Calculated properties

## amorphous As<sub>24</sub>Ge<sub>9</sub>Sb<sub>21</sub>Se<sub>46</sub>
r2SCAN with HSE06's shift results
remark: a learned potential made the glass
refractive index at 1550 nm: 3.307

## amorphous As29Se53Te18
r2SCAN with HSE06's shift results
remark: a learned potential made the glass
refractive index at 1550 nm: 3.231

## amorphous Ga29Ge13Se58
r2SCAN with HSE06's shift results
remark: a learned potential made the glass
refractive index at 1550 nm: 2.648

## amorphous Ge<sub>18</sub>Se<sub>82</sub>
r2SCAN with HSE06's shift results
remark: a learned potential made the glass
refractive index at 1550 nm: 2.509

## amorphous Ge<sub>8</sub>Sb<sub>9</sub>Te<sub>83</sub>
r2SCAN with HSE06's shift results
remark: a learned potential made the glass
refractive index at 1550 nm: 5.027

## amorphous As<sub>10</sub>Ge<sub>10</sub>Se<sub>22</sub>Te<sub>58</sub>
r2SCAN with HSE06's shift results
remark: a learned potential made the glass
refractive index at 1550 nm: 3.848

## amorphous As<sub>39</sub>Ge<sub>27</sub>Se<sub>34</sub>
r2SCAN with HSE06's shift results
remark: a learned potential made the glass
refractive index at 1550 nm: 3.403